Computed values

| compound | symmetry | functional | result |
|---|---|---|---|
| Pd8GaTe2 | C2/m | r2SCAN | energy above hull 20 meV/atom; cohesive energy 4.01 eV/atom; states at Fermi level 0.37 per eV per atom; unenhanced Sommerfeld coefficient 9.7 mJ/(mol K²); density 10.67 g/cm³; formation energy with spin-orbit coupling -0.349 eV/atom |
| TaNiSi | P21/m | r2SCAN | energy above hull 48 meV/atom; cohesive energy 6.43 eV/atom; states at Fermi level 0.56 per eV per atom; unenhanced Sommerfeld coefficient 3.93 mJ/(mol K²); density 11.15 g/cm³; formation energy with spin-orbit coupling -0.666 eV/atom |
| La6ScIn | P4/mmm | r2SCAN | energy above hull 40 meV/atom; cohesive energy 3.91 eV/atom; states at Fermi level 1.11 per eV per atom; unenhanced Sommerfeld coefficient 20.88 mJ/(mol K²); density 6.10 g/cm³ |
| Ca6Tc2N6H | R-3 | r2SCAN | energy above hull 0.0 meV/atom; cohesive energy 4.75 eV/atom; states at Fermi level 0.39 per eV per atom; unenhanced Sommerfeld coefficient 14.0 mJ/(mol K²); density 3.91 g/cm³ |
| HfCoSi | Pnma | r2SCAN | energy above hull 0.0 meV/atom; cohesive energy 6.06 eV/atom; states at Fermi level 0.40 per eV per atom; unenhanced Sommerfeld coefficient 2.82 mJ/(mol K²); density 10.25 g/cm³; formation energy with spin-orbit coupling -0.806 eV/atom |
| Mg3IrAl3Si2 | P-62m | r2SCAN | energy above hull 60 meV/atom; cohesive energy 3.97 eV/atom; states at Fermi level 0.43 per eV per atom; unenhanced Sommerfeld coefficient 9.00 mJ/(mol K²); density 4.36 g/cm³; formation energy with spin-orbit coupling -0.366 eV/atom |
| Co3NiSb12 | R-3 | r2SCAN | energy above hull 11 meV/atom; cohesive energy 3.22 eV/atom; states at Fermi level 0.29 per eV per atom; unenhanced Sommerfeld coefficient 10.9 mJ/(mol K²); density 7.50 g/cm³; formation energy with spin-orbit coupling -0.128 eV/atom |
| Mo4GaGeC2 | P-6m2 | r2SCAN | energy above hull 72 meV/atom; cohesive energy 5.65 eV/atom; states at Fermi level 0.51 per eV per atom; unenhanced Sommerfeld coefficient 9.60 mJ/(mol K²); density 8.60 g/cm³ |